DFT results

Fr2AgScBr2Cl4 (space group I4/mmm) | DFT-PBEsol | lowest optical phonon at the zone centre (negative if imaginary): 27.38 cm⁻¹ | mean electronic relative permittivity: 3.885 | long-wavelength refractive index (mean over directions): 1.971 | birefringence (extraordinary less ordinary index): 0.080
SnCSi (space group Imm2) | SevenNet-l3i5 (machine-learned potential) | lowest optical phonon at the zone centre (negative if imaginary): 90.58 cm⁻¹
RuMn4Ta (space group F-43m), under biaxial strain of -2% in the (111) plane | DFT-PBEsol | lowest optical phonon at the zone centre (negative if imaginary): 118.1 cm⁻¹
TaNb2Ag6In3 (space group Cmmm) | PET-OMAD-S (machine-learned potential) (remark: doubtful: the cell isn't fully relaxed) | lowest optical phonon at the zone centre (negative if imaginary): 58.53 cm⁻¹
ordered HfS0.5SeTe0.5 (space group P3m1) | r2SCAN+D3(BJ) | lowest optical phonon at the zone centre (negative if imaginary): 20.30 cm⁻¹
SnLiRbCl6 (space group P312), +1.6% (0001) biaxial strain, out-of-plane dimension fixed | PET-OMat-S+D3(BJ) (machine-learned potential) | lowest optical phonon at the zone centre (negative if imaginary): 44.00 cm⁻¹
BaLaCd2Zn2 (space group P-3m1) | DFT-HSE06 | lowest optical phonon at the zone centre (negative if imaginary): 47.04 cm⁻¹
Zn3Hg2MgTe6 (space group P3m1), -2.4% strain applied along the [0001] axis | DFT-PBEsol | lowest optical phonon at the zone centre (negative if imaginary): 15.60 cm⁻¹
Ga2NbHf3N2 (space group P3m1) | DFT-r2SCAN | lowest optical phonon at the zone centre (negative if imaginary): 61.87 cm⁻¹
Ta2BaO6 (space group P-31m), under biaxial strain of +1.5% in the (11-20) plane | DFT-PBEsol | lowest optical phonon at the zone centre (negative if imaginary): 21.56 cm⁻¹ | mean electronic relative permittivity: 3.978 | long-wavelength refractive index (mean over directions): 1.995
ScAsO3 (space group R3m) | PET-MAD-S 1.6 (machine-learned potential) | lowest optical phonon at the zone centre (negative if imaginary): 174.4 cm⁻¹ | mean lattice thermal conductivity at 300 K: 10.11 W/(m K) | lattice thermal conductivity across the c axis at 300 K: 11.61 W/(m K) | lattice thermal conductivity along the c axis at 300 K: 7.130 W/(m K) | mean lattice thermal conductivity at 300 K with a single isotope of each element: 10.12 W/(m K)
PdCa2H4 (space group I4/mmm) | SOGGA11 | lowest optical phonon at the zone centre (negative if imaginary): 111.0 cm⁻¹
MoTa3C4 (space group Pmmm) | DFT-PBEsol | lowest optical phonon at the zone centre (negative if imaginary): 74.47 cm⁻¹
NbAs (space group I4_1md), under biaxial strain of +1.2% in the (100) plane | DFT-PBEsol | lowest optical phonon at the zone centre (negative if imaginary): 146.4 cm⁻¹
CoFeTa4 (space group I422), shear strain of +4.5% between the [110] and [001] directions | EAM (force field) | lowest optical phonon at the zone centre (negative if imaginary): 71.78 cm⁻¹
Pd2PtSc (space group P4/mmm) | HSEsol+SOC | lowest optical phonon at the zone centre (negative if imaginary): 132.3 cm⁻¹